Calculated properties

## orthorhombic Ho2 O4 Se1 Si1 (Pbcm), calculated at 600 K
r2SCAN meta-GGA results
median free path (heat carriers): 6.8 nm
median speed (heat carriers): 2.2 km/s
median lifetime (heat carriers): 3.3 ps

## monoclinic F5 Fe1 Na2 (C2/c), calculated at 300 K
r2SCAN+U results
median free path (heat carriers): 6.7 nm
median speed (heat carriers): 2.2 km/s
median lifetime (heat carriers): 2.5 ps

## hocartite (Ag2FeSnS4), calculated at 300 K
r2SCAN meta-GGA results
median free path (heat carriers): 22 nm
median speed (heat carriers): 1.8 km/s
median lifetime (heat carriers): 10 ps

## rhombohedral Ga1 Si1 Te1 (R-3m), calculated at 300 K
r2SCAN+rVV10 results
median free path (heat carriers): 150 nm
median speed (heat carriers): 2.1 km/s
median lifetime (heat carriers): 80 ps

## trigonal Ca2 Ga2 S3 Se2 (P-3m1), calculated at 300 K
r2SCAN+rVV10 results
median free path (heat carriers): 54 nm
median speed (heat carriers): 2.4 km/s
median lifetime (heat carriers): 21 ps

## hexagonal N7 Sc1 Si4 Sr1 (P63mc), calculated at 600 K
r2SCAN meta-GGA results
median free path (heat carriers): 17 nm
median speed (heat carriers): 4.5 km/s
median lifetime (heat carriers): 4.6 ps

## orthorhombic Mg1 S3 Zn2 (Imm2), calculated at 600 K
r2SCAN meta-GGA results
median free path (heat carriers): 100 nm
median speed (heat carriers): 2.9 km/s
median lifetime (heat carriers): 31 ps

## AgAsTeO6 (P-31c), at 600 K
r2SCAN meta-GGA results
median free path (heat carriers): 3.5 nm
median speed (heat carriers): 2.4 km/s
median lifetime (heat carriers): 1.2 ps

## rhombohedral ordered Ca2Ge0.5Si0.5 (R-3m), calculated at 300 K
r2SCAN meta-GGA results
median free path (heat carriers): 21 nm
median speed (heat carriers): 3.1 km/s
median lifetime (heat carriers): 7.0 ps

## monoclinic Ca2 Lu1 Nb1 O6 (P21/c), calculated at 300 K
r2SCAN meta-GGA results
median free path (heat carriers): 29 nm
median speed (heat carriers): 3.2 km/s
median lifetime (heat carriers): 6.3 ps

## Ru3Sn7 (Im-3m), at 600 K
r2SCAN meta-GGA results
median free path (heat carriers): 19 nm
median speed (heat carriers): 2.4 km/s
median lifetime (heat carriers): 5.9 ps

## Sr4SeS3 (P4/mmm), at 300 K
r2SCAN+rVV10 results
median free path (heat carriers): 40 nm
median speed (heat carriers): 2.4 km/s
median lifetime (heat carriers): 16 ps

## Ta2Pt3S8 (Pbam), at 300 K
r2SCAN meta-GGA results
median free path (heat carriers): 94 nm
median speed (heat carriers): 2.1 km/s
median lifetime (heat carriers): 35 ps

## rhombohedral B4 La1 Mo3 O12 (R32), calculated at 600 K
r2SCAN+U results
median free path (heat carriers): 3.0 nm
median speed (heat carriers): 2.6 km/s
median lifetime (heat carriers): 1.2 ps

## rhombohedral Cd1 O6 Rb2 Se2 (R-3m), calculated at 300 K
r2SCAN meta-GGA results
median free path (heat carriers): 7.9 nm
median speed (heat carriers): 2.0 km/s
median lifetime (heat carriers): 3.8 ps

## tetragonal As2 Cu1 La2 O2 Zn1 (P-4m2), calculated at 300 K
r2SCAN meta-GGA results
median free path (heat carriers): 16 nm
median speed (heat carriers): 2.4 km/s
median lifetime (heat carriers): 8.4 ps

## alpha-ThCl4, calculated at 600 K
r2SCAN+rVV10 results
median free path (heat carriers): 18 nm
median speed (heat carriers): 1.9 km/s
median lifetime (heat carriers): 9.1 ps

## rhombohedral O4 Sr1 U1 (R-3m), calculated at 600 K
r2SCAN meta-GGA results
median free path (heat carriers): 8.0 nm
median speed (heat carriers): 2.8 km/s
median lifetime (heat carriers): 3.1 ps

## trigonal Sc2 Te3 (P-31c), calculated at 300 K
r2SCAN+rVV10 results
median free path (heat carriers): 54 nm
median speed (heat carriers): 2.0 km/s
median lifetime (heat carriers): 26 ps

## hexagonal GaTe, calculated at 600 K
r2SCAN+rVV10 results
median free path (heat carriers): 57 nm
median speed (heat carriers): 1.8 km/s
median lifetime (heat carriers): 24 ps

## monoclinic Nb1 O7 P2 (P21), calculated at 600 K
r2SCAN meta-GGA results
median free path (heat carriers): 4.3 nm
median speed (heat carriers): 2.8 km/s
median lifetime (heat carriers): 1.5 ps

## orthorhombic Ca3 H2 Pb1 (Cmcm), calculated at 600 K
r2SCAN meta-GGA results
median free path (heat carriers): 14 nm
median speed (heat carriers): 2.1 km/s
median lifetime (heat carriers): 6.3 ps

## NiGa2CrO6 (C2/c), at 300 K
r2SCAN+U results
median free path (heat carriers): 130 nm
median speed (heat carriers): 3.5 km/s
median lifetime (heat carriers): 29 ps

## orthorhombic Mo1 Ni1 O4 (Cmcm), calculated at 300 K
r2SCAN+U results
median free path (heat carriers): 43 nm
median speed (heat carriers): 2.9 km/s
median lifetime (heat carriers): 13 ps